Computed values

1. Mn3Cu (Pm-3m): r2SCAN volume of the unit cell 55.00 Å³, number of formula units Z 1
2. trigonal InGa3Se2S2 (P3m1): LDA volume of the conventional unit cell 186.5 Å³, number of atoms in the cell 8